Simulation summary

* columbite titanium dioxide, gallium replacing titanium, 25% Ga-doped: GGA-PBE net magnetic moment of the simulation cell (spin only) 1 μB, maximum site-projected spin moment 0.350 μB
* gamma-LiV2O5, molybdenum replacing vanadium (8-fold site), 1-in-8 replacement: r²SCAN net magnetic moment of the simulation cell (spin only) 4.999 μB, maximum site-projected spin moment 1.413 μB
* HfTi2GeO8 (#47), neutral missing titanium atom (site 2 of 2), 36-atom simulation cell: PBEsol+U (remark: doubtful: the moment doesn't fit the electron count, so bands are partly filled on this k-mesh) net magnetic moment of the simulation cell (spin only) 3.78 μB, maximum site-projected spin moment 0.332 μB
* GeBi2Sb2S7 (P3m1), neutral H interstitial, 36-atom cell: HSE (remark: doubtful) net magnetic moment of the simulation cell (spin only) 0.500 μB, maximum site-projected spin moment 0.058 μB
* ordered Cd0.5Zn0.5O (#25), neutral missing cadmium atom, 32-atom supercell, +1% in-plane biaxial strain, (100)-oriented in the ordered crystal's frame: DFT-LDA net magnetic moment of the simulation cell (spin only) 1.915 μB, maximum site-projected spin moment 0.300 μB
* Mg8O7N (#123), pair in the far arrangement: GGA-PBE net magnetic moment of the simulation cell (spin only) 2 μB, maximum site-projected spin moment 0.801 μB
* graphite (carbon) (#194), neutral hydrogen at an interstitial site, 36-atom simulation cell: r²SCAN (remark: doubtful: the moment doesn't fit the electron count, so bands are partly filled on this k-mesh) net magnetic moment of the simulation cell (spin only) 0.558 μB, maximum site-projected spin moment 0.091 μB
* Cs2Se (cesium selenide) (#62), neutral missing cesium atom (3-fold site), 24-atom simulation cell: GGA-PBEsol (remark: doubtful) net magnetic moment of the simulation cell (spin only) 0.426 μB, maximum site-projected spin moment 0.034 μB